Computed values

Within r2SCAN, B1 Bi1 O3 [R3m, #160] is found to have an E_hull of 44 meV per atom, an E_coh of 5.34 eV/atom, a D_calc of 7.19 g/cm³ and a SOC-corrected formation energy of -1.841 eV/atom.
Within r2SCAN+rVV10, Er1 I6 In2 K1 [R3, #146] (remark: 4f levels left out) is found to have an E_hull of 53 meV per atom, a D_calc of 4.52 g/cm³ and a SOC-corrected formation energy of -1.117 eV/atom.
Within r2SCAN, SrBe2H6 [C2/m] is found to have an E_hull of 41 meV per atom, an E_coh of 2.93 eV/atom and a D_calc of 2.16 g/cm³.
Within r2SCAN+U, Ba1 F6 Ni1 Sr1 [P-31c, #163] is found to have an E_hull of 110 meV per atom and a D_calc of 4.14 g/cm³.
Within r2SCAN, Cu1 Nb1 O3 [P2_1/c, #14] is found to have an E_hull of 73 meV per atom, an E_coh of 5.87 eV/atom and a D_calc of 6.14 g/cm³.
Ag2 Cl8 Rb1 V1 [P-1, #2] was studied in r2SCAN+rVV10, where its E_hull equals 50 meV per atom, its E_coh equals 3.13 eV/atom and its D_calc equals 3.61 g/cm³.
Sr2Cu(OH)6 [P21/c] was studied in r2SCAN, where its E_hull equals 0.0 meV per atom, its E_coh equals 4.22 eV/atom and its D_calc equals 3.98 g/cm³.
Within r2SCAN+rVV10, ordered WTe0.5Se0.5S [P3m1, #156] is found to have an E_hull of 68 meV per atom, an E_coh of 5.26 eV/atom, a D_calc of 8.65 g/cm³ and a SOC-corrected formation energy of -0.547 eV/atom.